{"compound": "MgSnP2O8", "space_group": "C2/m", "system": "temperature: 300", "method": "Boltzmann equation in PET-MAD (on a structure that the potential relaxed and DFT didn't)", "orientationally averaged κ_ph at T = 300 K from the BTE with MLIP force constants [W/m-K]": 7.20, "maximum directional lattice thermal conductivity κ_lat at T = 300 K (BTE with MLIP force constants) [W/m-K]": 9.60, "min. principal κ_L (300 K, BTE, MLIP) [W/m-K]": 4.00, "κ_L anisotropy (max/min) at 300 K from the phonon BTE with an ML potential": 2.39, "MLIP-BTE average κ_lat at 300 K with no isotope scattering [W/m-K]": 7.30, "MLIP-predicted mean relative line width of the phonon modes at 300 K from the Peierls-Boltzmann equation [%]": 1.8}
{"compound": "Cs2UO4", "space_group": "I4/mmm", "system": "temperature: 300", "method": "Boltzmann equation in PET-OMat, on a structure that the potential relaxed and DFT didn't", "orientationally averaged κ_ph at T = 300 K from the BTE with MLIP force constants [W/m-K]": 3.14, "maximum directional lattice thermal conductivity κ_lat at T = 300 K (BTE with MLIP force constants) [W/m-K]": 4.32, "min. principal κ_L (300 K, BTE, MLIP) [W/m-K]": 0.78, "κ_L anisotropy (max/min) at 300 K from the phonon BTE with an ML potential": 5.55, "MLIP-BTE average κ_lat at 300 K with no isotope scattering [W/m-K]": 3.15, "MLIP-predicted mean relative line width of the phonon modes at 300 K from the Peierls-Boltzmann equation [%]": 3.3}
{"compound": "RbSbTeO6", "space_group": "P312", "system": "temperature: 300", "method": "Boltzmann equation in PET-MAD, on a structure that the potential relaxed and DFT didn't", "orientationally averaged κ_ph at T = 300 K from the BTE with MLIP force constants [W/m-K]": 6.60, "maximum directional lattice thermal conductivity κ_lat at T = 300 K (BTE with MLIP force constants) [W/m-K]": 9.24, "min. principal κ_L (300 K, BTE, MLIP) [W/m-K]": 1.32, "κ_L anisotropy (max/min) at 300 K from the phonon BTE with an ML potential": 7.01, "MLIP-BTE average κ_lat at 300 K with no isotope scattering [W/m-K]": 6.71, "MLIP-predicted mean relative line width of the phonon modes at 300 K from the Peierls-Boltzmann equation [%]": 1.0}
{"compound": "Zn2Mo3O8", "space_group": "R3m", "system": "temperature: 300", "method": "Boltzmann equation in PET-MAD, on a structure that the potential relaxed and DFT didn't", "orientationally averaged κ_ph at T = 300 K from the BTE with MLIP force constants [W/m-K]": 13.21, "maximum directional lattice thermal conductivity κ_lat at T = 300 K (BTE with MLIP force constants) [W/m-K]": 16.60, "min. principal κ_L (300 K, BTE, MLIP) [W/m-K]": 6.42, "κ_L anisotropy (max/min) at 300 K from the phonon BTE with an ML potential": 2.59, "MLIP-BTE average κ_lat at 300 K with no isotope scattering [W/m-K]": 13.54, "MLIP-predicted mean relative line width of the phonon modes at 300 K from the Peierls-Boltzmann equation [%]": 1.1}
{"compound": "BaTe2O5", "space_group": "P212121", "system": "temperature: 300", "method": "Boltzmann equation in PET-MAD, on a structure that the potential relaxed and DFT didn't", "orientationally averaged κ_ph at T = 300 K from the BTE with MLIP force constants [W/m-K]": 0.74, "maximum directional lattice thermal conductivity κ_lat at T = 300 K (BTE with MLIP force constants) [W/m-K]": 0.89, "min. principal κ_L (300 K, BTE, MLIP) [W/m-K]": 0.52, "κ_L anisotropy (max/min) at 300 K from the phonon BTE with an ML potential": 1.71, "MLIP-BTE average κ_lat at 300 K with no isotope scattering [W/m-K]": 0.74, "MLIP-predicted mean relative line width of the phonon modes at 300 K from the Peierls-Boltzmann equation [%]": 5.2}
{"compound": "Ti2Os3Sb2", "space_group": "R3m", "system": "temperature: 300", "method": "Boltzmann equation in PET-MAD, on a structure that the potential relaxed and DFT didn't", "orientationally averaged κ_ph at T = 300 K from the BTE with MLIP force constants [W/m-K]": 9.90, "maximum directional lattice thermal conductivity κ_lat at T = 300 K (BTE with MLIP force constants) [W/m-K]": 10.92, "min. principal κ_L (300 K, BTE, MLIP) [W/m-K]": 7.85, "κ_L anisotropy (max/min) at 300 K from the phonon BTE with an ML potential": 1.39, "MLIP-BTE average κ_lat at 300 K with no isotope scattering [W/m-K]": 10.02, "MLIP-predicted mean relative line width of the phonon modes at 300 K from the Peierls-Boltzmann equation [%]": 0.6}
{"compound": "Ga2SiAs2", "space_group": "Imm2", "system": "temperature: 300, grain: 50", "method": "Boltzmann equation in PET-MAD, on a structure that the potential relaxed and DFT didn't", "orientationally averaged κ_ph at T = 300 K from the BTE with MLIP force constants [W/m-K]": 25.40, "maximum directional lattice thermal conductivity κ_lat at T = 300 K (BTE with MLIP force constants) [W/m-K]": 29.93, "min. principal κ_L (300 K, BTE, MLIP) [W/m-K]": 22.43, "κ_L anisotropy (max/min) at 300 K from the phonon BTE with an ML potential": 1.33, "MLIP-BTE average κ_lat at 300 K with no isotope scattering [W/m-K]": 25.88, "MLIP-predicted mean relative line width of the phonon modes at 300 K from the Peierls-Boltzmann equation [%]": 0.5}
{"compound": "iridarsenite (IrAs2)", "system": "temperature: 300", "method": "Boltzmann equation in PET-MAD, on a structure that the potential relaxed and DFT didn't", "orientationally averaged κ_ph at T = 300 K from the BTE with MLIP force constants [W/m-K]": 25.15, "maximum directional lattice thermal conductivity κ_lat at T = 300 K (BTE with MLIP force constants) [W/m-K]": 27.57, "min. principal κ_L (300 K, BTE, MLIP) [W/m-K]": 22.44, "κ_L anisotropy (max/min) at 300 K from the phonon BTE with an ML potential": 1.23, "MLIP-BTE average κ_lat at 300 K with no isotope scattering [W/m-K]": 25.25, "MLIP-predicted mean relative line width of the phonon modes at 300 K from the Peierls-Boltzmann equation [%]": 0.3}
{"compound": "behierite (TaBO4)", "system": "temperature: 300", "method": "Boltzmann equation in PET-MAD, on a structure that the potential relaxed and DFT didn't", "orientationally averaged κ_ph at T = 300 K from the BTE with MLIP force constants [W/m-K]": 40.21, "maximum directional lattice thermal conductivity κ_lat at T = 300 K (BTE with MLIP force constants) [W/m-K]": 45.86, "min. principal κ_L (300 K, BTE, MLIP) [W/m-K]": 37.38, "κ_L anisotropy (max/min) at 300 K from the phonon BTE with an ML potential": 1.23, "MLIP-BTE average κ_lat at 300 K with no isotope scattering [W/m-K]": 40.36, "MLIP-predicted mean relative line width of the phonon modes at 300 K from the Peierls-Boltzmann equation [%]": 0.7}
{"compound": "Sr2HgTeO6", "space_group": "P21/c", "system": "temperature: 300", "method": "Boltzmann equation in PET-MAD, on a structure that the potential relaxed and DFT didn't", "orientationally averaged κ_ph at T = 300 K from the BTE with MLIP force constants [W/m-K]": 1.68, "maximum directional lattice thermal conductivity κ_lat at T = 300 K (BTE with MLIP force constants) [W/m-K]": 1.99, "min. principal κ_L (300 K, BTE, MLIP) [W/m-K]": 1.43, "κ_L anisotropy (max/min) at 300 K from the phonon BTE with an ML potential": 1.40, "MLIP-BTE average κ_lat at 300 K with no isotope scattering [W/m-K]": 1.68, "MLIP-predicted mean relative line width of the phonon modes at 300 K from the Peierls-Boltzmann equation [%]": 3.6}
{"compound": "Ba2Ge", "space_group": "Pnma", "system": "temperature: 300", "method": "Boltzmann equation in PET-MAD, on a structure that the potential relaxed and DFT didn't", "orientationally averaged κ_ph at T = 300 K from the BTE with MLIP force constants [W/m-K]": 0.73, "maximum directional lattice thermal conductivity κ_lat at T = 300 K (BTE with MLIP force constants) [W/m-K]": 0.75, "min. principal κ_L (300 K, BTE, MLIP) [W/m-K]": 0.71, "κ_L anisotropy (max/min) at 300 K from the phonon BTE with an ML potential": 1.05, "MLIP-BTE average κ_lat at 300 K with no isotope scattering [W/m-K]": 0.73, "MLIP-predicted mean relative line width of the phonon modes at 300 K from the Peierls-Boltzmann equation [%]": 4.2}
{"compound": "LaOSe", "space_group": "Cmce", "system": "temperature: 300", "method": "Boltzmann equation in PET-MAD (on a structure that the potential relaxed and DFT didn't)", "orientationally averaged κ_ph at T = 300 K from the BTE with MLIP force constants [W/m-K]": 3.60, "maximum directional lattice thermal conductivity κ_lat at T = 300 K (BTE with MLIP force constants) [W/m-K]": 4.20, "min. principal κ_L (300 K, BTE, MLIP) [W/m-K]": 2.30, "κ_L anisotropy (max/min) at 300 K from the phonon BTE with an ML potential": 1.86, "MLIP-BTE average κ_lat at 300 K with no isotope scattering [W/m-K]": 3.60, "MLIP-predicted mean relative line width of the phonon modes at 300 K from the Peierls-Boltzmann equation [%]": 2.6}